Compound; Symmetry; System; lab value; Method; Result
ordered AlAs₀.₅P₀.₅; P3m1; -; -; PET-OMAD-S (machine-learned potential); "softest optical mode frequency at q = 0 (negative if unstable) 79.56 cm⁻¹; mean coefficient of linear thermal expansion at room temperature 4.090 ppm/K; α_⊥c(300 K) 5.566 ppm/K; linear thermal expansion coefficient parallel to the c axis at room temperature 1.137 ppm/K; Grüneisen parameter at room temperature 0.553; C_p at room temperature 43.04 J/(mol K)"
β-Li3N; P63/mmc; -; Li3N (P6/mmm): standard entropy 62.59 J/(mol K) (298 K); DFT (PBEsol); entropy (298.15 K) 58.32 J/(mol K)
ordered Mg₀.₇₅Zn₀.₂₅O; Pm3̄m; -; -; PET-OMAD-S (machine-learned potential); "mean coefficient of linear thermal expansion at room temperature 12.10 ppm/K; Grüneisen parameter at room temperature 1.805; C_p at room temperature 39.68 J/(mol K); entropy (298.15 K) 32.48 J/(mol K)"
TcRhGeAs; P21/m; -; -; PET-MAD, harmonic, at constant volume, on a structure that the potential relaxed and DFT didn't; harmonic heat capacity at 298 K by a learned potential 93.2 J/(mol K)
Ba; Im3̄m; -; linear thermal expansion coefficient 18 10⁻⁶/K (273 to 373 K), Grüneisen parameter 0.9 (298 K, approximate), heat capacity 28.2 J/(mol K) (298 K), standard entropy 62.5 J/(mol K) (298.15 K); DFT-LDA; "mean coefficient of linear thermal expansion at room temperature 13.07 ppm/K; Grüneisen parameter at room temperature 0.500; C_p at room temperature 25.84 J/(mol K); entropy (298.15 K) 62.30 J/(mol K)"
Li2VO3; C2/m; -; -; harmonic phonons (r2SCAN+U, with PBEsol+U's Born charges); "first phononic bandgap edge ratio f_upper/f_lower from r2SCAN+U (1 when there is no gap) 1; zero-point energy (r2SCAN+U) 73.1 meV per atom; lattice vibrational entropy at 298 K from r²SCAN+U harmonic phonons 89.4 J/(mol K); harmonic isochoric heat capacity at 298 K from r2SCAN with a Hubbard U correction 110.4 J/(mol K)"
Nb1 Ta1; Cmmm; -; Nb0.5Ta0.5 (alloy, Im-3m): Sommerfeld coefficient 6.3 mJ/(mol K²); PBEsol with the coupling to phonons; γ 13.30 mJ/(mol K²)
2H-WSe2; P63/mmc; -; heat capacity 72.6 J/(mol K) (298.15 K); r2SCAN+rVV10, harmonic, at constant volume; C_v (r2SCAN, harmonic, T = 298 K) 69.3 J/(mol K)
Sc3AlN4; Imm2; -; -; PET-OMAD-S (machine-learned potential); "mean coefficient of linear thermal expansion at room temperature 7.091 ppm/K; Grüneisen parameter at room temperature 1.466; C_p at room temperature 146.96 J/(mol K); entropy (298.15 K) 120.48 J/(mol K)"
ordered Hg₀.₅Zn₀.₅S; P3m1; -; -; DFT (PBEsol); "softest optical mode frequency at q = 0 (negative if unstable) 36.92 cm⁻¹; mean coefficient of linear thermal expansion at room temperature 4.217 ppm/K; α_⊥c(300 K) 5.341 ppm/K; Grüneisen parameter at room temperature 0.479; C_p at room temperature 46.22 J/(mol K); entropy (298.15 K) 74.02 J/(mol K)"
Be1 Mg1 Pd2; P4/mmm; element: Pd; -; a learned potential, harmonic, on a structure that the potential relaxed and DFT didn't; "first phononic band gap edge ratio from a machine-learned interatomic potential (upper/lower, 1 when there is no gap) 1; zero-point energy from a machine-learned potential 42.0 meV per atom; vibrational contribution to the entropy at T = 298 K (ML potential) 110.0 J/(mol K); average vibrational frequency of Pd from a machine-learning potential 138 cm⁻¹; MLIP-predicted per-axis RMS thermal displacement of Pd atoms at 298 K 0.075 Å"
B3 Ni1 Ti1 W2; Cmcm; -; -; PBEsol, harmonic, at constant volume; harmonic lattice specific heat at 298 K computed with the PBEsol functional 130.9 J/(mol K)
TcSiP; Cmc21; -; -; PET-OMAD, quasi-harmonic to first order, at constant pressure (on a structure that the potential relaxed and DFT didn't); constant-pressure heat capacity at room temperature from a machine-learning potential 62.1 J/(mol K)
CsCl-type LiPd; Pm3̄m; -; -; r2SCAN, harmonic, at constant volume; C_v (r2SCAN, harmonic, T = 298 K) 43.2 J/(mol K)
tetragonal SrWO₄; -; -; linear thermal expansion coefficient 5.86 10⁻⁶/K (scheelite, in the basal plane, 303 K, X-ray powder diffraction), heat capacity 125.5 J/(mol K) (298 K), standard entropy 134 J/(mol K) (298 K); DFT (PBEsol); "mean coefficient of linear thermal expansion at room temperature 11.75 ppm/K; Grüneisen parameter at room temperature 1.136; C_p at room temperature 116.58 J/(mol K); entropy (298.15 K) 141.78 J/(mol K)"
AgAuZn2; Fm-3m; -; -; PBEsol, quasi-harmonic to first order, at constant pressure; molar heat capacity C_p at room temperature using the PBEsol functional 103.2 J/(mol K)
Fr1 Sb1 Sr1; P4/nmm; -; -; r2SCAN+rVV10, harmonic; "upper edge divided by lower edge of the lowest-frequency gap in the r2SCAN phonon spectrum (set to 1 without a gap) 1; zero-point energy (r2SCAN) 13.9 meV per atom; entropy of lattice vibrations at 298 K at the r2SCAN level 165.6 J/(mol K)"
BaTl2In2; I4/mmm; element: Ba; -; PBEsol, harmonic; "upper bound over lower bound of the lowest phononic bandgap from DFT-PBEsol (taken as 1 without a gap) 1.33; phonon zero-point energy (ZPE) with the PBEsol functional 13.6 meV per atom; vibrational contribution to the entropy at T = 298 K from DFT-PBEsol 275.0 J/(mol K); harmonic lattice specific heat at 298 K computed with the PBEsol functional 123.0 J/(mol K); mean vibration frequency ⟨ω⟩ of barium atoms with the PBEsol functional 55 cm⁻¹; PBEsol rms displacement of Ba along one axis at 298 K 0.179 Å"
Na3 O4 V1; R3c; -; Na3 O4 V1 (phase not stated): heat capacity 165 J/(mol K); a learned potential, harmonic, at constant volume, on a structure that the potential relaxed and DFT didn't; harmonic heat capacity at 298 K by a learned potential 158.4 J/(mol K)
Ca1 Ge3 Mg4; P4/mmm; element: Ca; -; a learned potential, harmonic, on a structure that the potential relaxed and DFT didn't; "first phononic band gap edge ratio from a machine-learned interatomic potential (upper/lower, 1 when there is no gap) 1.09; zero-point energy from a machine-learned potential 33.5 meV per atom; vibrational contribution to the entropy at T = 298 K (ML potential) 256.0 J/(mol K); average vibrational frequency of Ca from a machine-learning potential 110 cm⁻¹; MLIP-predicted per-axis RMS thermal displacement of Ca atoms at 298 K 0.136 Å"
Os1 Sb1 V1; F4̄3m; -; -; PET-OMat, quasi-harmonic to first order, at constant pressure (on a structure that the potential relaxed and DFT didn't); constant-pressure heat capacity at room temperature from a machine-learning potential 71.4 J/(mol K)
Ba3Hf2O7; I4/mmm; -; -; r2SCAN, harmonic, at constant volume; C_v (r2SCAN, harmonic, T = 298 K) 254 J/(mol K)
Cu3 P8 Si5; Pmm2; -; -; PBEsol, quasi-harmonic to first order, at constant pressure, with the electrons' part, if any; molar heat capacity C_p at room temperature using the PBEsol functional 334 J/(mol K)
alpha-quartz SiO₂; P3₂21; -; standard entropy 41.84 J/(mol K) (alpha quartz); PET-OMAD-S (machine-learned potential); entropy (298.15 K) 44.58 J/(mol K)
Ho2 In1 Tc1; Fm3̄m; -; -; PBEsol, quasi-harmonic to first order, at constant pressure, with the electrons' part, if any; molar heat capacity C_p at room temperature using the PBEsol functional 100.4 J/(mol K)
RbYTe4; P4/nbm; element: Rb; -; a learned potential, harmonic, at constant volume, on a structure that the potential relaxed and DFT didn't; harmonic heat capacity at 298 K by a learned potential 146.4 J/(mol K)
Be1 Ge1 Mo1; Cmcm; element: Ge; -; PET-OMAD, harmonic (on a structure that the potential relaxed and DFT didn't); "first phononic band gap edge ratio from a machine-learned interatomic potential (upper/lower, 1 when there is no gap) 1.6; zero-point energy from a machine-learned potential 58.9 meV per atom; vibrational contribution to the entropy at T = 298 K (ML potential) 66.0 J/(mol K); harmonic heat capacity at 298 K by a learned potential 60.3 J/(mol K); average vibrational frequency of Ge from a machine-learning potential 185 cm⁻¹; MLIP-predicted per-axis RMS thermal displacement of Ge atoms at 298 K 0.065 Å"
ZrPd2Zn; P63/mmc; -; -; a learned potential, harmonic, at constant volume, on a structure that the potential relaxed and DFT didn't; harmonic heat capacity at 298 K by a learned potential 95.2 J/(mol K)
Br1 C1 La2; P6₃/mmc; -; -; a learned potential, harmonic, at constant volume, on a structure that the potential relaxed and DFT didn't; harmonic heat capacity at 298 K by a learned potential 92.8 J/(mol K)
Gd1 Na3 O3; Pmmm; -; -; a learned potential, harmonic, at constant volume, on a structure that the potential relaxed and DFT didn't; harmonic heat capacity at 298 K by a learned potential 151.2 J/(mol K)
In2 Ni1 Pd3 Tm2; Pn3̄m; -; -; r2SCAN, quasi-harmonic to first order, at constant pressure, with the electrons' part, if any; r2SCAN-calculated heat capacity Cp at room temperature 204.8 J/(mol K)
Bi2 Li1 Na2 Nd1; P3m1; -; -; PET-OMat, quasi-harmonic to first order, at constant pressure (on a structure that the potential relaxed and DFT didn't); constant-pressure heat capacity at room temperature from a machine-learning potential 144.6 J/(mol K)